Simulation summary

[r²SCAN] Zr₅Ge₄ (P6₃/mcm) (remark: metallic, and in good metals electrons carry most of the heat): bulk modulus divided by modulus of rigidity = 1.52, speed of longitudinal sound waves = 5.81 km s⁻¹, transverse sound velocity = 3.44 km s⁻¹, Debye-averaged speed of sound = 3.81 km s⁻¹, Θ_D = 425 K, κ_ph,min = 0.99 W/m·K
[r²SCAN] ScHfPd₂ (P4/mmm) (remark: metallic, and in good metals electrons carry most of the heat): bulk modulus divided by modulus of rigidity = 4.01, speed of longitudinal sound waves = 4.33 km s⁻¹, transverse sound velocity = 1.87 km s⁻¹, Debye-averaged speed of sound = 2.11 km s⁻¹, Θ_D = 240 K, κ_ph,min = 0.65 W/m·K